Calculated properties

Q: What does r2SCAN+rVV10 give for the PtBa$_4$ (10-1) surface (#10) (terminated by Ba over Ba)?
A: The work function is 2.31 eV.

Task: estimate the r2SCAN result for AlGe (#44).
Answer: volume 21.6 Å³/atom

Task: estimate the r2SCAN result for IrHfY (#62).
Answer: colour CIELAB (L*) 72, colour CIELAB (a*) 3, colour CIELAB (b*) 3 and colour CIELAB (C*) 5

Task: estimate the r2SCAN result for CuHfGe$_2$ (#129).
Answer: bulk modulus 131 GPa

Q: What does r2SCAN give for AlAg$_2$CuY$_4$ (#166) (remark: metallic, and in good metals electrons carry most of the heat)?
A: The bulk over shear modulus is 2.55, the longitudinal sound speed is 4.27 km/s, the transverse sound speed is 2.17 km/s, the mean sound speed is 2.43 km/s, the Debye temperature is 254 K and the minimum lattice thermal conductivity is 0.59 W/(m K).

Q: What does r2SCAN give for TaRuO$_4$ (#109)?
A: The formation energy is -2.22 eV/atom.

Task: estimate the r2SCAN+rVV10 with HSE06 band edges result for the cubic KMnF$_3$(110)/orthorhombic SiS$_2$(010) heterojunction.
Answer: valence offset (film less substrate) 0.33 eV and conduction offset (film less substrate) 1.53 eV

Task: estimate the r2SCAN result for Zn$_2$Ir$_3$Hf$_2$ (#12).
Answer: states at the Fermi level per eV per atom of its element (Hf 5d) 0.43, states at the Fermi level per eV per atom of its element (Ir 5d) 0.32 and states at the Fermi level per eV per atom of its element (Zn 3d) 0.012

Task: estimate the HSE06+D3 result for CSbO$_3$ (#166).
Answer: volume 13.2 Å³/atom

Q: What does r2SCAN+U give for CrMgY$_2$O$_6$ (#2)?
A: The elastic constant (C44) is 81.8 GPa, the elastic constant (C55) is 91.7 GPa, the elastic constant (C66) is 98.0 GPa, the elastic constant (C14) is -12.1 GPa, the elastic constant (C15) is 20.3 GPa and the elastic constant (C16) is -17.9 GPa.

Q: What does PET-OMat-S (machine-learned potential) give for Zn$_3$WTi$_4$ (#123)?
A: The elastic constant C44 is 70.05 GPa, the Poisson's ratio (Hill average) is 0.316, the longitudinal speed of sound in a polycrystal is 4.968 km/s, the transverse speed of sound in a polycrystal is 2.576 km/s and the elastic Debye temperature is 341.9 K.

Q: What does PBEsol give for In$_4$N$_2$PAs (#82) (+3% biaxial strain in the (001) plane)?
A: The lowest optical phonon at the zone centre (negative if imaginary) is 70.20 cm⁻¹.

Task: estimate the r2SCAN result for As₂Pd₂Sm (#139).
Answer: resistivity times mean free path along worst axis 21.5 ×10⁻¹⁶ Ω m²

Q: What does r2SCAN+rVV10 give for AlMnAg$_2$Se$_4$ (#82)?
A: The elastic constant (C16) is -0.4 GPa.

Task: estimate the r2SCAN+rVV10 result for C6H10ClNO (C2/c).
Answer: electrons per atom (filled shells, N 2p) 3.9, band centre from the valence band top (filled shells, N 2p) -4.83 eV, electrons per atom (filled shells, Cl 3p) 5.2 and band centre from the valence band top (filled shells, Cl 3p) -2.23 eV

Task: estimate the r2SCAN result for Ga$_4$AuRhY$_2$ (#38).
Answer: states at Fermi level with spin-orbit coupling 0.37 per eV per atom